formula	space group	case	method	ΔH_sol(Al on Si site) [eV]	heat of solution of aluminum on the silicon sublattice at the solubility limit [eV]	volume change per Al atom substituting for Si [Å3]
FeB-type HfSi	Pnma	dilute Al solute	r2SCAN	-0.27	0.11	3.9